When rocksalt barium selenide (pressure: 8 GPa) is calculated with rev-vdW-DF2, the calculated smallest direct gap is 1.721 eV. When BaSe (NaCl type, Fm-3m) at ambient pressure is measured, the smallest direct gap is 3.66 eV (single crystal, 2 K, direct gap at X point).